{"formula": "PtSi2P4", "sg": "P-3", "xc": "r²SCAN+rVV10", "mean atomic volume [Å³ per atom]": 18.8}
{"formula": "L12-ordered CoPt3", "case": "under biaxial strain of -1% in the (110) plane", "xc": "GGA-PBEsol", "theoretical density [g/cc]": 19.29, "⟨dNN⟩ [Å]": 2.679, "shortest bond length from Co to its first coordination sphere [Å]": 2.679, "maximum first-shell bond length around cobalt [Å]": 2.731, "strain perpendicular to the (110) plane [%]": 0.923}
{"formula": "CaPbCu2F8", "sg": "I-4", "xc": "r²SCAN", "electron mass m* in the basal (ab) plane [m₀]": 30, "electron mass parallel to the c-axis [m₀]": 15}
{"formula": "CdHg3S3Te", "sg": "Pmn21", "xc": "GGA-PBEsol", "mean atomic volume [Å³ per atom]": 27.3}
{"formula": "Ta3B4", "sg": "Immm", "case": "calculated at 600 K", "xc": "r²SCAN", "frequency at 50% cumulative lattice thermal conductivity [cm⁻¹]": 114, "frequency at 90% cumulative lattice thermal conductivity [cm⁻¹]": 180}
{"formula": "rutile MnF2", "sg": "P42/mnm", "xc": "r²SCAN", "theoretical density [g/cc]": 3.95, "energy above the lowest-energy combination of other phases [meV/atom]": -158, "crystal binding energy relative to isolated atoms [eV per atom]": 4.55, "expt.": "density = 3.98 g/cm³ (given as specific gravity), cohesive energy = 294.8 kcal/mol, or 4.261 eV per atom"}
{"formula": "MgCoO2", "sg": "P4/mmm", "xc": "LDA", "remark": "not the ground state; doubtful", "wavenumber of the lowest-lying optical phonon at the Brillouin zone centre (negative if imaginary) [cm⁻¹]": 208.3}
{"formula": "Sr3HgSb2O9", "sg": "P-3m1", "xc": "HSE06", "formation enthalpy [eV per atom]": -1.91}